At the DFT-r2SCAN level, Al₂PtHf₆ (P6̄2m, No. 189) (-0.8% uniaxial strain along [1-100]) shows a reflectance (589 nm) of 48.93 %, a RI at 589 nm of 3.782, an extinction coefficient at 589 nm of 2.599, a RI at 193 nm of 1.608 and an extinction coefficient at 193 nm of 1.956.
At the DFT-PBEsol level, bct In (+2% uniaxial strain along [001]) shows a reflectance (589 nm) of 88.78 %, a RI at 589 nm of 1.146, an extinction coefficient at 589 nm of 6.020, a RI at 193 nm of 0.116 and an extinction coefficient at 193 nm of 1.793. Experiment gives unstrained In (I4/mmm) a refractive index of 2.31 (at 1560 nm, 298 K).
According to MS1, ZnMnZr₂ (P4/mmm, No. 123) has a reflectance (589 nm) of 51.57 %, a RI at 589 nm of 4.061, an extinction coefficient at 589 nm of 2.816, a RI at 193 nm of 1.032 and an extinction coefficient at 193 nm of 2.271.
At the rev-vdW-DF2 level, CrSeSO₈ (Cm, No. 8) shows a reflectance (589 nm) of 13.62 %, a RI at 589 nm of 2.160, an extinction coefficient at 589 nm of 0.131, a RI at 193 nm of 1.680 and an extinction coefficient at 193 nm of 0.722.
According to DFT-r2SCAN, GaTlCa₂N₂ (P4mm, No. 99) has a reflectance (589 nm) of 25.87 %, a RI at 589 nm of 1.907, an extinction coefficient at 589 nm of 1.356, a RI at 193 nm of 1.308 and an extinction coefficient at 193 nm of 1.642.
At the DFT-r2SCAN level, InAu₃Sb₂ (Cmcm, No. 63) shows a reflectance (589 nm) of 78.79 %, a RI at 589 nm of 1.780, an extinction coefficient at 589 nm of 5.082 and an extinction coefficient at 193 nm of 1.833.
According to DFT-HSE06, CaSbO₃ (R3̄, No. 148) (+4.5% shear strain between [11-20] and [0001]) has a reflectance (589 nm) of 14.56 %, a RI at 589 nm of 2.234, an extinction coefficient at 589 nm of 0.000, a RI at 193 nm of 2.310 and an extinction coefficient at 193 nm of 0.742.
According to DFT-r2SCAN, CoLaC₂ (P4/nmm, No. 129) (on the lattice of ScCoC2) has a reflectance (589 nm) of 57.06 %, a RI at 589 nm of 2.845, an extinction coefficient at 589 nm of 3.423, a RI at 193 nm of 2.228 and an extinction coefficient at 193 nm of 1.838.
At the DFT-PBEsol level, NbHf₃C₂Si₂ (P3m1, No. 156) shows a reflectance (589 nm) of 46.23 %, a RI at 589 nm of 3.263, a RI at 193 nm of 2.027 and an extinction coefficient at 193 nm of 2.237.
According to DFT-r2SCAN, MoCuF₆ (R3̄, No. 148) has a reflectance (589 nm) of 2.325 %, a RI at 589 nm of 1.359, an extinction coefficient at 589 nm of 0.017, a RI at 193 nm of 1.444 and an extinction coefficient at 193 nm of 0.623.
According to DFT-PBEsol, BiFeO₄ (I4₁md, No. 109) has a reflectance (589 nm) of 43.09 %, a RI at 589 nm of 3.499, an extinction coefficient at 589 nm of 2.086, a RI at 193 nm of 1.621 and an extinction coefficient at 193 nm of 1.197.
According to DFT-r2SCAN, Ni₄CoY₂Si₃ (P4̄m2, No. 115) (+2% uniaxial strain along [100], other dimensions held) has a reflectance (589 nm) of 55.98 %, a RI at 589 nm of 2.509, an extinction coefficient at 589 nm of 3.238, a RI at 193 nm of 1.855 and an extinction coefficient at 193 nm of 1.782.
At the DFT-r2SCAN level, Ta2NbVC3 (Cm) (on the lattice of Ta2HfVC3) shows a reflectance (589 nm) of 52.98 %, a RI at 589 nm of 3.675, an extinction coefficient at 589 nm of 3.067, a RI at 193 nm of 2.081 and an extinction coefficient at 193 nm of 2.189.
At the DFT-PBEsol level, AlZnNb₄C₂ (P6̄m2, No. 187) shows a reflectance (589 nm) of 44.32 %, a RI at 589 nm of 3.428, an extinction coefficient at 589 nm of 2.240, a RI at 193 nm of 2.294 and an extinction coefficient at 193 nm of 2.378.
According to DFT-r2SCAN, GaNiCr₄C₂ (P6̄m2, No. 187) (+1.5% uniaxial strain along [11-20], other dimensions held) has a reflectance (589 nm) of 60.63 %, a RI at 589 nm of 3.186, an extinction coefficient at 589 nm of 3.853, a RI at 193 nm of 1.756 and an extinction coefficient at 193 nm of 2.912.
At the DFT-PBEsol level, SnHgCu₂S₄ (I4̄, No. 82) shows a reflectance (589 nm) of 30.57 %, a RI at 589 nm of 3.005, an extinction coefficient at 589 nm of 1.128, a RI at 193 nm of 2.168 and an extinction coefficient at 193 nm of 1.838.